Simulation summary

1. tetragonal Al2MoN4 [I-42d]: r2SCAN calculated band gap 1.9 eV
2. triclinic YMo16O44 [P1]: r2SCAN+U magnetisation 0.012 T
3. monoclinic Fe7Si2O12 [C2/c]: HSE06 calculated band gap 0.8 eV
4. SrCa3(CO3)4 [R32]: HSE06 electronic permittivity 2.50, refractive index 1.58, birefringence 0.158, reflectance below the gap 0.051, electronic polarisability 20.7 Å³ per formula unit
5. monoclinic K2YSbS4 [P2/m], neutral K vacancy (site 1 of 2), 32 atoms per supercell: HSE06 calculated widest gap near the Fermi level 2.033 eV, calculated gap between filled and empty levels 0.000 eV
6. yavapaiite-type BaSn(PO4)2: r2SCAN elastic constant (C44) 41.6 GPa, elastic constant (C55) 34.8 GPa, elastic constant (C66) 43.5 GPa, elastic constant (C15) -15.8 GPa, elastic constant (C25) -14.0 GPa, elastic constant (C35) -14.6 GPa
7. cubic NiPt3Si8 [Pm-3m], -1.2% biaxial strain parallel to (110): PBEsol (remark: doubtful: two programs disagree under PBEsol) refractive index at 193 nm 1.927
8. a-N57.14Si42.86: r2SCAN+rVV10 (remark: a learned potential made the glass) harmonic heat capacity (500 K) 0.951 J/(g K), harmonic heat capacity (600 K) 1.02 J/(g K)
9. Hf3Zn2 [P4/mmm]: r2SCAN mean Bader charge (Hf) 0.72 e, mean Bader charge (Zn) -1.08 e
10. orthorhombic C12H12DyNaO12 [C222_1]: r2SCAN+rVV10 (remark: 4f levels left out) energy above hull 133 meV/atom, density 2.34 g/cm³
11. tetragonal MnCuZn6 [P4/mmm], +2% biaxial strain parallel to (001): PET-OMat-S (machine-learned potential) volume 14 Å³ per atom
12. orthorhombic BaAlF5 [P2_12_12_1]: r2SCAN largest shear thickness coupling k2 0.7 %, largest clamped film e31f 0.15 C/m², largest harvesting figure 0.3 GPa
13. α-YbPdSn: r2SCAN shear modulus 30.8 GPa, Young's modulus 82.6 GPa, Poisson ratio 0.34, density 10.2 g/cm³, hydrostatic bulk modulus 84.4 GPa, universal anisotropy index 1.7
14. orthorhombic Mg5Au2Ge [Pbam]: r2SCAN interband ε2 (0.5 eV) 75, interband ε2 (0.75 eV) 73, interband ε2 (1 eV) 49, interband ε2 (1.25 eV) 36, interband ε2 (1.5 eV) 30, interband ε2 (2 eV) 20
15. orthorhombic LaInO3 [Pnma], at 300 K: r2SCAN frequency below which heat is carried (50%) 55 cm-1, frequency below which heat is carried (90%) 207 cm-1
16. rhombohedral BaV(BO3)2 [R-3]: r2SCAN+U elastic constant (C15) -11.3 GPa